Formula	Symmetry	Functional	Dimensionless electron–phonon coupling (EPC) strength λ	Partial λ of the lowest three phonon branches relative to λ$_{tot}$ [%]	Superconducting critical temperature T$_{c}$ [K]	T$_{c}$ (anisotropic) [K]	Renormalized Sommerfeld coefficient γ$_{0}$(1 + λ$_{ep}$) [mJ/(K² mol of formula units)]	N(E$_{F}$) for both spins [per eV per atom]
ZrSnTe	P4/nmm	PBEsol + SOC	0.14	18	0.00	0.00	1.7	0.22